DFT results

PET-MAD-S 1.6 (machine-learned potential) gives tetragonal Al4 Cu1 Pd2 in P4/mmm a frequency of the lowest Γ-point optical mode (negative values denote imaginary frequencies) of 102.2 1/cm.

HISS predicts that orthorhombic Mg1 O3 V1 in Cmcm has a frequency of the lowest Γ-point optical mode (negative values denote imaginary frequencies) of 103.7 1/cm.

HSE06 gives orthorhombic B1 C1 Hf2 in Amm2 a frequency of the lowest Γ-point optical mode (negative values denote imaginary frequencies) of 155.7 1/cm.

PET-OMat-S (machine-learned potential) predicts that trigonal Ag2 Pd3 Pt1 S6 in P-3m1 (at 4 GPa) has a frequency of the lowest Γ-point optical mode (negative values denote imaginary frequencies) of 68.86 1/cm.

GGA-PBEsol predicts that orthorhombic Ge1 Mg2 N4 Pb1 in Pmn2₁ (on the lattice of Mg2SnGeN4) has a frequency of the lowest Γ-point optical mode (negative values denote imaginary frequencies) of 70.37 1/cm.

SOGGA11 predicts that BaSiN2 in I-42d (+0.8% biaxial strain in the (110) plane) has a frequency of the lowest Γ-point optical mode (negative values denote imaginary frequencies) of 80.08 1/cm, an orientationally averaged electronic relative permittivity εr,∞ of 5.952 and a n_avg (long-wavelength limit, mean over directions) of 2.440.

GGA-PBEsol predicts that tetragonal Cu1 Na2 P1 S4 in I-42m has a frequency of the lowest Γ-point optical mode (negative values denote imaginary frequencies) of 73.35 1/cm, an orientationally averaged electronic relative permittivity εr,∞ of 5.633 and a n_avg (long-wavelength limit, mean over directions) of 2.373.

PET-OMat-S (machine-learned potential) gives orthorhombic Pb5 Ti3 in Pmmm a frequency of the lowest Γ-point optical mode (negative values denote imaginary frequencies) of -33.18 1/cm.